C8H20Cu2I2N4S4 (P-1)
functional: PET-OMAD-S+D3(BJ) (machine-learned potential)
unit cell volume: 448.0 Å³
number of atoms in the cell: 40

InGa2As3 (P3m1)
functional: vdW-DF-C09
unit-cell volume (Z = 1): 151.1 Å³

NbMo5W (Pm)
functional: GGA-PBEsol
conventional cell volume (14 atoms): 219.3 Å³

cubic AlSb
functional: GGA-PBEsol
unit-cell volume (Z = 4): 234.8 Å³

NiP2 (P21/c)
functional: LDA
cell volume V: 161.0 Å³
number of atoms in the cell: 12

ZrTiPt2Si2 (P-4m2)
functional: rSCAN
cell volume: 107.5 Å³
number of atoms in the cell: 6
volume per atom: 17.91 Å³

AlB3As4 (C2/m)
functional: rVV10
conventional cell volume: 604.5 Å³
number of formula units Z: 4
volume per atom: 18.89 Å³

LaEu2P2 (P-3m1)
functional: r²SCAN
volume of the unit cell: 158.7 Å³
number of atoms in the cell: 5
volume per atom: 31.74 Å³

MgLaAg2 (R-3m)
functional: TPSS
cell volume (hexagonal axes, 12 atoms): 284.2 Å³

TaV3 (Fm-3m)
functional: GGA-PBEsol
conventional cell volume (16 atoms): 226.9 Å³

ScOBr (Pmmn)
functional: r²SCAN
unit-cell volume: 125.8 Å³
number of formula units Z: 2

Hf3CoNiSi3 (Amm2)
functional: SevenNet-0 (machine-learned potential)
unit cell volume (32 atoms): 488.9 Å³